{"formula": "wurtzite beryllium selenide", "xc": "PET-OMat-S (machine-learned potential)", "atomic volume [Å^3/atom]": 17.4}
{"formula": "hexagonal MgTiN2", "sg": "P-6m2, #187", "xc": "r²SCAN+rVV10", "atomic volume [Å^3/atom]": 11.2}